Computed values

hafnium germanate in Cmmm | r²SCAN | unit cell volume 130.8 Å³ | number of atoms in the cell 12
TlScSiSeS3 in P21 | r²SCAN | unit cell volume 672.0 Å³ | number of formula units Z 4
Hf3TaP4 in P3m1 | r²SCAN | unit cell volume (Z = 1) 139.3 Å³ | volume per atom 17.41 Å³
Sr2TiSnO6 in I4/m | MACE-MPA-0 (machine-learned potential) | unit cell volume (Z = 2) 258.4 Å³ | volume per atom 12.92 Å³
Zn2W3O8 in P6_3mc | r2SCAN+U | unit cell volume (26 atoms) 289.1 Å³
lanthanum diselenide in Immm | HSE06 | unit cell volume 354.4 Å³ | number of atoms in the cell 12
2H-cadmium(II) iodide | PBE+D3(BJ) | unit cell volume (Z = 1) 106.2 Å³
Sc5RuAg4 in P4/mmm | r²SCAN | unit cell volume (Z = 1) 191.1 Å³
Pb5Se3Te2 in C2/m | PET-OMat-S (machine-learned potential) | unit cell volume 642.4 Å³ | number of formula units Z 2 | volume per atom 32.12 Å³
Sr2Zn6Ga3 in P-62m | MACE-MPA-0 (machine-learned potential) | unit cell volume 229.8 Å³ | number of atoms in the cell 11
Y3Pd7 in C2/m | r²SCAN | unit cell volume 360.2 Å³ | number of formula units Z 2 | volume per atom 18.01 Å³
antimony(III) sulfate in P2_1/c | r²SCAN | unit cell volume 909.8 Å³ | number of formula units Z 4 | volume per atom 13.38 Å³
Pt3AuSb8 in R-3 | r2SCAN+rVV10 | unit cell volume (hexagonal axes) 836.6 Å³ | number of atoms in the cell 36
W3MoS4Se4 in P3m1 | PBE+D3(BJ) | unit cell volume 222.9 Å³ | number of formula units Z 1
Y2Pt2In in P4/mbm | r²SCAN | unit cell volume 219.7 Å³ | number of atoms in the cell 10
VCuBr2F in P2/m | LDA | unit cell volume (5 atoms) 93.90 Å³
Sr2Eu2SnF10 in I4/mmm | r²SCAN | unit cell volume (30 atoms) 488.7 Å³
body-centered tetragonal indium | PBE0 | unit cell volume 52.96 Å³ | number of atoms in the cell 2
In4Sn5 in C2/m | r²SCAN | unit cell volume (18 atoms) 485.5 Å³
SrNbSbS6 in P312 | SevenNet-0 (machine-learned potential) | unit cell volume 234.4 Å³ | number of atoms in the cell 9
Ti2InN in P6_3/mmc | PET-OMAD-S (machine-learned potential) | unit cell volume 112.1 Å³ | number of formula units Z 2
NiRu3As4 in Pm | r²SCAN | unit cell volume 120.2 Å³ | number of formula units Z 1
K2InBiI6 in R3 | HSE06 | unit cell volume (hexagonal axes, 30 atoms) 1446 Å³
Cs2BeMn2Se4 in P42/nnm | r2SCAN+rVV10 | unit cell volume (Z = 2) 505.8 Å³